Simulation summary

compound  space group  functional  result
ordered Mg0.5Hg0.5Te  No. 160  r2SCAN with spin–orbit coupling  spin-orbit split-off energy 0.73 eV; valence-band spin splitting 1 meV; spin splitting ΔCB 13 meV; linear spin-splitting coefficient of the conduction band 1.0 eV Å
CsHg3F9  No. 191  DFT (r2SCAN)  imaginary dielectric function ε2 (interband only) at 0.5 eV 7.0; imaginary dielectric function ε2 (interband only) at 0.75 eV 3.8; imaginary dielectric function ε2 (interband only) at 1 eV 1.6; imaginary dielectric function ε2 (interband only) at 1.25 eV 0.80; imaginary dielectric function ε2 (interband only) at 1.5 eV 0.21; imaginary dielectric function ε2 (interband only) at 2 eV 0.09
CuPSe2  No. 62  DFT (r2SCAN)  absorptive part ε2 of the interband dielectric function averaged from 800 to 2500 nm 5.5
BaCaIrGa  R3m  r2SCAN+rVV10  unscreened free-electron (Drude) plasma energy 2.27 eV; minimum unscreened ħω_p over polarizations 2.21 eV; lowest plasmon energy 9.54 eV; Q_LSP (−ε′/ε″) at 633 nm 0.29; solar absorptance of an opaque sample 44 %; luminous transmittance T_lum for a 10 nm thin film 36 %